| crystal | symmetry | case | theory | remark | result |
|---|---|---|---|---|---|
| Bi2MgTe4 | No. 166 | calculated at 300 K | r²SCAN+rVV10 | - | median free path (heat carriers) 17 nm; median speed (heat carriers) 1.3 km/s; median lifetime (heat carriers) 14 ps |
| Ge10Si5C | Pm | - | HSE06 | - | density of states within about 0.4 eV of the Fermi level 0.048 states/eV per atom |
| Br2FRbSn | No. 11 | - | r²SCAN+rVV10 | - | electrons per atom (filled shells, Rb 4p) 6.0; band centre from the valence band top (filled shells, Rb 4p) -9.65 eV; electrons per atom (filled shells, Sn 5s) 1.8; band centre from the valence band top (filled shells, Sn 5s) -4.50 eV; electrons per atom (filled shells, Sn 5p) 1.2; band centre from the valence band top (filled shells, Sn 5p) -3.17 eV |
| ordered GaP0.8Sb0.2 | No. 8 | neutral P vacancy (site 3 of 4), 30-atom supercell | r²SCAN+D3(BJ) | - | computed gap between filled and empty levels 0.000 eV |
| MgO | Fm-3m | Sc on Mg's site next to interstitial H | PBE0 | - | transition level above valence band (+2/0) 4.40 eV |
| HfS2/WTeS heterobilayer | - | - | r²SCAN+rVV10 with HSE06 band edges | this method failed a lab check: barrier for holes | hole barrier from the lower sheet into the upper 0.828 eV |
| HfNiRhZn | No. 119 | - | r2SCAN | - | volume 14.4 Å³/atom |
| Cs3Y(PO4)2 | P21 | Cl on O's site, site 2a at 0.43 0.32 0.99, in the growth that favours it most | r²SCAN with HSE06 band edges | - | formation energy with Fermi level at valence band top (charge +1) -1.35 eV; formation energy with Fermi level at valence band top (charge 0) 2.75 eV; formation energy with Fermi level at valence band top (charge -1) 6.36 eV |